crystal & symmetry & theory & remark & enthalpy of formation [eV per atom] & experiment \\
\hline
AgC2K & No. 131 & LDA & - & 0.52 & - \\
C2H4N2O2 & P21/c & r2SCAN+rVV10 & - & -0.23 & - \\
HfNbSc & No. 129 & r2SCAN & - & 0.07 & - \\
Fe4Ni7Rh & No. 2 & r2SCAN & - & -0.08 & - \\
F6FePd & No. 148 & LDA & doubtful: it includes the strain energy of another functional's geometry & -1.84 & - \\
CaO & No. 194 & HSE06 & - & -2.93 & CaO (cubic, Fm-3m): formation enthalpy -635.1 kJ/mol, or -3.291 eV/atom (298 K) \\
Se3TeTl2 & No. 15 & r2SCAN+rVV10 & - & -0.24 & - \\
Al4Sb3P & P-43m & PET-OMat-S (machine-learned potential) & - & -0.22 & - \\